{"formula": "Ti2VC3 (titanium vanadium carbide)", "sg": "Immm", "xc": "r2SCAN", "shear modulus [GPa]": 210, "Young's modulus [GPa]": 505, "Poisson ratio": 0.20, "density [g/cm³]": 5.22, "hydrostatic bulk modulus [GPa]": 282, "universal anisotropy index": 0.01}
{"formula": "YAu2Ga2", "sg": "I4/mmm", "xc": "r2SCAN", "electrons per atom (filled shells, Y 4d)": 2.0, "band centre from the Fermi level (filled shells, Y 4d) [eV]": -2.32, "electrons per atom (filled shells, Au 5d)": 9.6, "band centre from the Fermi level (filled shells, Au 5d) [eV]": -5.14, "electrons per atom (filled shells, Ga 4s)": 1.2, "band centre from the Fermi level (filled shells, Ga 4s) [eV]": -7.21}
{"formula": "In2Te (indium telluride)", "sg": "R-3m", "xc": "BLYP", "volume [Å³ per atom]": 42}
{"formula": "CoFeS2 (cobalt iron sulfide)", "sg": "Aem2", "xc": "r2SCAN+rVV10", "exfoliation energy [meV/Å²]": 22.4, "exfoliation energy [meV/atom]": 79, "layer step in vacuum level [eV]": 0.17, "layer thickness between outermost nuclei [Å]": 2.61}
{"formula": "Al3Cu2Hf2PdZr", "sg": "Amm2", "xc": "r2SCAN", "absorption of a small sphere in water (400 to 700 nm) [μm²/μm³]": 14, "absorption of a small sphere in water (700 to 1350 nm) [μm²/μm³]": 5.2}
{"formula": "At2Gd2Sn", "sg": "P-3m1", "xc": "r2SCAN+rVV10", "theoretical layer band gap [eV]": 0.27, "theoretical layer band gap with spin-orbit coupling [eV]": 0.07}
{"formula": "lithium aluminum chloride", "sg": "P21/c", "case": "n-type carriers", "xc": "r2SCAN + SOC", "Seebeck coefficient at 300 K (doping 1e+18 per cm³) [μV/K]": -403, "Seebeck coefficient at 300 K (doping 1e+19 per cm³) [μV/K]": -212, "Seebeck coefficient at 300 K (doping 1e+20 per cm³) [μV/K]": -69}
{"formula": "CdMnBr4 (cadmium manganese bromide)", "sg": "R-3m", "xc": "r2SCAN+U+rVV10", "electron density of states mass [m_e]": 0.20, "effective density of conduction states at 300 K [per cm³]": 2.3e+18, "distance to the next conduction band of its spin [eV]": 1.30, "distance to the conduction bottom of the other spin [eV]": 0.15, "hole mass [m_e]": 2.6, "hole density of states mass [m_e]": 3.5}
{"formula": "Co5Pt7", "sg": "Cm", "xc": "r2SCAN", "volume [Å³ per atom]": 14}
{"formula": "Cu2GeSe4Sr", "sg": "Ama2", "case": "Cu on the Ge site, in the growth that favours it most", "xc": "r2SCAN with HSE06 band edges", "formation energy with Fermi level at valence band top (charge -2) [eV]": 3.36, "formation energy with Fermi level at valence band top (charge -3) [eV]": 5.01}
{"formula": "Ag3NbBr2Cl6", "sg": "C2/m", "xc": "r2SCAN+rVV10", "field gradient Vzz (Nb) [×10²¹ V/m²]": -3.13, "field gradient's asymmetry (Nb)": 0.20, "quadrupole coupling size (Nb) [MHz]": 24.2, "highest NQR line (Nb) [MHz]": 4.03, "field gradient Vzz (Br) [×10²¹ V/m²]": -20.6, "field gradient's asymmetry (Br)": 0.71}
{"formula": "Na3AmF8 (sodium americium fluoride)", "sg": "I4/mmm", "xc": "r2SCAN", "energy of formation [eV per atom]": -3.1}
{"formula": "HfRh6Sb", "sg": "P4/mmm", "xc": "r2SCAN", "permittivity at 633 nm (ε1)": -3.8, "permittivity at 633 nm (ε2)": 36}
{"formula": "Pt3Cu4", "sg": "R3m", "case": "-1% biaxial strain in the (0001) plane", "xc": "HSE12s", "density of states within about 0.2 eV of the Fermi level [states/eV per atom]": 0.302}
{"formula": "amorphous In2O3-ZnO (molar ratio 75.4:24.6)", "xc": "r2SCAN", "remark": "a learned potential made the glass", "static dielectric constant": 16.589}
{"formula": "clathrate-I Au3Ba4Si20(100) surface", "case": "Ba3Au2Si4 termination above 2 Si", "xc": "r2SCAN", "work function [eV]": 3.2}